Calculated properties

Crystal, Functional, Remark, "Mean diffusion coefficient of the melt's atoms at the calculated melting point, by ab initio dynamics [10⁻⁵ cm²/s]"
cubic CaAuBi, "ab initio molecular dynamics (r2SCAN, at a learned potential's melting point)", with its light atoms made heavier, 1.4